DFT results

We ran HSE06 on Ge on the Al site neighboring Mg on the Al site (Ge_{Al}–Mg_{Al}) in corundum (aluminum oxide) and found that its (+/0) thermodynamic transition level above the valence band edge is 0.20 eV, its (+/0) thermodynamic transition level below the conduction band edge is 7.91 eV, its (0/2-) thermodynamic transition level above the valence band edge is 6.08 eV and its (0/2-) thermodynamic transition level below the conduction band edge is 2.02 eV.

When a H interstitial defect (H_{i}) in LaCN2Cl in P21/m, monoclinic is calculated with DD-RSH-CAM, the (+/-) thermodynamic transition level above the valence band edge is 3.64 eV and the (+/-) thermodynamic transition level below the conduction band edge is 1.92 eV.

When O vacancy in Dy(IO3)3 in P21/c (site 4e at 0.22 0.21 0.82) is calculated with HSE06 (remark: further charges may be stable; 4f levels left out), the (2+/+) thermodynamic transition level above the valence band edge is 1.74 eV, the (2+/+) thermodynamic transition level below the conduction band edge is 3.16 eV, the (+/0) thermodynamic transition level above the valence band edge is 2.06 eV and the (+/0) thermodynamic transition level below the conduction band edge is 2.85 eV.

We ran r2SCAN with HSE06 band edges on a Be interstitial (Be_{i}) in BeSeO3·H2O in P212121, orthorhombic and found that its (2+/+) thermodynamic transition level above the valence band edge is 2.49 eV, its (2+/+) thermodynamic transition level below the conduction band edge is 4.09 eV, its (+/0) thermodynamic transition level above the valence band edge is 2.88 eV, its (+/0) thermodynamic transition level below the conduction band edge is 3.69 eV, its (0/-) thermodynamic transition level above the valence band edge is 4.21 eV and its (0/-) thermodynamic transition level below the conduction band edge is 2.37 eV.

We ran HSE06 on an Au interstitial defect (Au_{i}) in Ta28.57O71.43 glass (averaged over sites) (remark: this method failed its lab check; a learned potential made the glass) and found that its (3+/2+) thermodynamic transition level above the valence band edge is 1.88 eV, its (3+/2+) thermodynamic transition level below the conduction band edge is 3.00 eV, its (2+/+) thermodynamic transition level above the valence band edge is 1.39 eV, its (2+/+) thermodynamic transition level below the conduction band edge is 3.50 eV, its (+/0) thermodynamic transition level above the valence band edge is 4.10 eV and its (+/0) thermodynamic transition level below the conduction band edge is 0.78 eV.

We ran HSE06 on vanadium on the Ga site in ordered AgGa0.5Al0.5Te2 in I-4, tetragonal and found that its (0/-) thermodynamic transition level above the valence band edge is 1.02 eV and its (0/-) thermodynamic transition level below the conduction band edge is 0.62 eV.

We ran HSE06 on a Mg substitutional neighboring an O substitutional (Mg_{C}–O_{C}) in carbon (C) in Fd-3m, cubic and found that its (2+/+) thermodynamic transition level above the valence band edge is 0.41 eV, its (2+/+) thermodynamic transition level below the conduction band edge is 4.90 eV, its (+/0) thermodynamic transition level above the valence band edge is 1.39 eV, its (+/0) thermodynamic transition level below the conduction band edge is 3.92 eV, its (0/-) thermodynamic transition level above the valence band edge is 2.16 eV and its (0/-) thermodynamic transition level below the conduction band edge is 3.15 eV.

We ran HSE06 on Ge on the As site (Ge_{As}) in AuAsO4 in C2/c, monoclinic (remark: further charges may be stable) and found that its (0/-) thermodynamic transition level above the valence band edge is 1.12 eV and its (0/-) thermodynamic transition level below the conduction band edge is 2.59 eV.

When Al on Hf's site next to Y on Hf's site in HfO2 in Pca21 is calculated with HSE06 (remark: the host may rearrange around Al_Hf–Y_Hf(+1)), the (+/0) thermodynamic transition level above the valence band edge is 0.51 eV and the (+/0) thermodynamic transition level below the conduction band edge is 5.58 eV.

When antisite Li on the Ge sublattice (Li_{Ge}) in lithium calcium germanate (Li2CaGeO4) in I-42m, tetragonal is calculated with r2SCAN with HSE06 band edges, the (3+/2+) thermodynamic transition level above the valence band edge is 0.42 eV, the (3+/2+) thermodynamic transition level below the conduction band edge is 5.76 eV, the (0/-) thermodynamic transition level above the valence band edge is 2.04 eV, the (0/-) thermodynamic transition level below the conduction band edge is 4.13 eV, the (2-/3-) thermodynamic transition level above the valence band edge is 3.71 eV and the (2-/3-) thermodynamic transition level below the conduction band edge is 2.46 eV.

We ran r2SCAN+rVV10 with HSE06 band edges on Al on the Zn site (Al_{Zn}) in SnZnCuAgSe4 in I-4, tetragonal and found that its (+/0) thermodynamic transition level above the valence band edge is 0.78 eV and its (+/0) thermodynamic transition level below the conduction band edge is 0.01 eV.

We ran r2SCAN with HSE06 band edges on a Li interstitial defect (Li_{i}) in yttrium trifluoride (YF3) in P63/m, hexagonal (remark: further charges may be stable) and found that its (+/0) thermodynamic transition level above the valence band edge is 8.78 eV and its (+/0) thermodynamic transition level below the conduction band edge is 1.65 eV.

When N on the Se site (N_{Se}) in ordered CuIn0.5Al0.5Se2 in I-42m, tetragonal is calculated with r2SCAN with HSE06 band edges, the (0/-) thermodynamic transition level above the valence band edge is 0.08 eV and the (0/-) thermodynamic transition level below the conduction band edge is 1.10 eV.

We ran HSE06 on Cl on the O site (Cl_{O}) in molybdenum(VI) oxide-II in P21/m, monoclinic (atomic position 2e: 0.23, 0.25, 0.45) (remark: further charges may be stable) and found that its (+/0) thermodynamic transition level above the valence band edge is 2.37 eV and its (+/0) thermodynamic transition level below the conduction band edge is 1.18 eV.

We ran HSE06 on Fe on the Ga site neighboring P on the N site (Fe_{Ga}–P_{N}) in wurtzite gallium(III) nitride in P63mc, hexagonal and found that its (+/0) thermodynamic transition level above the valence band edge is 0.93 eV, its (+/0) thermodynamic transition level below the conduction band edge is 2.27 eV, its (0/-) thermodynamic transition level above the valence band edge is 2.61 eV and its (0/-) thermodynamic transition level below the conduction band edge is 0.59 eV.

We ran DD-RSH-CAM on an O interstitial (O_{i}) in Y2OS2 in P21/c, monoclinic and found that its (2+/0) thermodynamic transition level above the valence band edge is 0.68 eV, its (2+/0) thermodynamic transition level below the conduction band edge is 3.37 eV, its (0/2-) thermodynamic transition level above the valence band edge is 2.25 eV and its (0/2-) thermodynamic transition level below the conduction band edge is 1.80 eV.